trigonal TiZrSSe3 (P3m1, no. 156) | DFT-LDA | cell volume 128.0 Å³ | number of atoms in the cell 6
BaSr2Hg4 (Immm) | HISS | cell volume (14 atoms) 473.5 Å³
HfAs (R3m) | MACE-MPA-0 (machine-learned potential) | unit cell volume (hexagonal axes) 238.1 Å³ | number of formula units Z 6 | volume per atom 19.84 Å³
tetragonal ZnSnO2 (zinc tin oxide) (P4mm, no. 99) | PBE+D3(BJ) | volume of the conventional unit cell 67.09 Å³ | number of atoms in the cell 4
monoclinic Zr2CoSi2 (zirconium cobalt silicide) (C2/m, no. 12) | hybrid DFT (HSE06) | unit-cell volume 314.5 Å³ | number of formula units Z 4
Rh2NiAl3 (P4/mmm) | optB88-vdW | conventional cell volume (6 atoms) 78.19 Å³ | volume per atom 13.03 Å³
calcite-type FeBO3 | r²SCAN0 | unit cell volume (hexagonal axes) 264.3 Å³ | number of atoms in the cell 30 | volume per atom 8.810 Å³
orthorhombic Pd-Co compound Pd3Co2 (Cmmm, no. 65) | hybrid DFT (HSE06) | cell volume 143.2 Å³ | number of atoms in the cell 10
Ba3MgTaNbO9 (P3m1) | DFT (r2SCAN) | conventional cell volume (15 atoms) 205.7 Å³
V4InAlC2 (P-6m2) | SOGGA | volume of the conventional unit cell (8 atoms) 98.12 Å³ | volume per atom 12.26 Å³
Mg2Ga (Pnma) | DFT (r2SCAN) | volume of the conventional unit cell 237.4 Å³ | number of atoms in the cell 12
monoclinic Ta5Nb2MoC8 (tantalum niobium molybdenum carbide) (Pm, no. 6) | DFT (r2SCAN) | unit cell volume 181.9 Å³ | number of formula units Z 1
orthorhombic Fe-Co-Ni compound Fe2CoNi (Amm2, no. 38) | DFT (PBE) | conventional cell volume (24 atoms) 273.8 Å³ | volume per atom 11.41 Å³
Hf2PdCu3Al2 (P3m1) | DFT (r2SCAN) | cell volume 123.8 Å³ | number of atoms in the cell 8
ThRh2Si2 (I4/mmm) | DFT (r2SCAN) | cell volume V (Z = 2) 170.5 Å³ | volume per atom 17.05 Å³
orthorhombic Co-Ga-Sn compound Co2Ga3Sn (Fmm2, no. 42) | DFT (r2SCAN) | volume of the conventional unit cell 371.5 Å³ | number of formula units Z 4 | volume per atom 15.48 Å³
tetragonal Fe-Pd compound FePd4 (I4/m, no. 87) | r²SCAN+rVV10 | unit cell volume (10 atoms) 143.3 Å³
Pd8GaGe2 (C2/m) | DFT (r2SCAN) | unit cell volume (Z = 2) 331.3 Å³
La2RhGe (P21/m) | DFT (r2SCAN) | volume of the conventional unit cell (8 atoms) 211.4 Å³ | volume per atom 26.42 Å³
orthorhombic CsTmZnTe3 (cesium thulium zinc telluride) (Cmcm, no. 63) | DFT (r2SCAN) | unit cell volume (24 atoms) 868.6 Å³ | volume per atom 36.19 Å³
monoclinic ordered Ge0.25Si0.75 (P2/m, no. 10) | SevenNet-0 (machine-learned potential) | unit-cell volume (8 atoms) 169.0 Å³
hexagonal Sc2Ti2CuP4 (scandium titanium copper phosphide) (P-6m2, no. 187) | DFT (r2SCAN) | cell volume 146.2 Å³ | number of atoms in the cell 9
tetragonal CsAgF4 (cesium silver fluoride) (I-4m2, no. 119) | DFT (r2SCAN) | unit cell volume 329.2 Å³ | number of formula units Z 2 | volume per atom 27.43 Å³
monoclinic InAl4GaSe5S (Cm, no. 8) | r²SCAN+D3(BJ) | volume of the unit cell (Z = 2) 599.7 Å³ | volume per atom 24.99 Å³
PaCI3 (C2/m) | r²SCAN+rVV10 | volume of the unit cell 656.2 Å³ | number of formula units Z 4
LiInS2 (P-4m2) | DFT (r2SCAN) | cell volume 90.68 Å³ | number of atoms in the cell 4
orthorhombic ZrSiO4 (Cmmm, no. 65) | DFT (PBE) | unit cell volume (12 atoms) 126.6 Å³
trigonal BaBeSbH (P3m1, no. 156) | r²SCAN+D4 | conventional cell volume 84.79 Å³ | number of atoms in the cell 4 | volume per atom 21.20 Å³
orthorhombic ordered Cs0.5Rb0.5F2 (Cmmm, no. 65) | DFT (PBEsol) | cell volume V (12 atoms) 233.6 Å³ | volume per atom 19.47 Å³
triclinic Na5Co2F12 (sodium cobalt fluoride) (P-1, no. 2) | r²SCAN+U | cell volume V (Z = 1) 239.2 Å³
monoclinic Cs2Na3LiP2 (cesium sodium lithium phosphide) (Pm, no. 6) | PET-OMat-S (machine-learned potential) | unit-cell volume 248.1 Å³ | number of atoms in the cell 8
MnP-type PtSi | CHGNet 0.3.0 (machine-learned potential) | volume of the unit cell 124.4 Å³ | number of formula units Z 4